Computed values

r2SCAN+SOC gives niobium titanium silicide (NbTiSi2) [#38] a DOS near EF (about ±0.2 eV) of 0.565 states/eV per atom and a Fermi velocity averaged over the Fermi surface of 3.913 10⁵ m/s.

optB86b-vdW gives LaNiSiN(100) surface [#129] (5.7 Å film) a DOS near EF (about ±0.2 eV) of 0.483 states/eV per atom.

DFT (PBEsol) predicts that the Sr-In compound SrIn5 [#191] (+1.12% shear strain between [11-20] and [0001]) has a DOS near EF (about ±0.2 eV) of 0.485 states/eV per atom, an E(ε) − E(0) of 0.180 meV atom⁻¹ and a shear stress σs of 0.195 GPa.

hybrid DFT (HSE06) predicts that V2TiSiC4 [#156] (+0.75% uniaxial strain along [0001]) has a DOS near EF (about ±0.2 eV) of 0.278 states/eV per atom, an E(ε) − E(0) of 0.544 meV atom⁻¹ and a uniaxial stress (tension positive) of 2.045 GPa.

DFT (PBEsol) predicts that the W-Mo compound WMo [#67] has a DOS near EF (about ±0.2 eV) of 0.546 states/eV per atom and a Fermi velocity averaged over the Fermi surface of 7.132 10⁵ m/s.

r2SCAN+D3(BJ) predicts that the Ca-Mg-Pt-Al compound CaMgPt2Al [#119] has a DOS near EF (about ±0.2 eV) of 0.386 states/eV per atom.

hybrid DFT (HSE06) gives a (11-20)-oriented surface of InBi (indium bismuthide) [#187] (8.6 Å film) (remark: doubtful) a DOS near EF (about ±0.2 eV) of 0.433 states/eV per atom.

DFT (r2SCAN) gives the Ta-Nb-Ru-Ir compound TaNbRu4Ir2 [#139] a DOS near EF (about ±0.2 eV) of 0.902 states/eV per atom.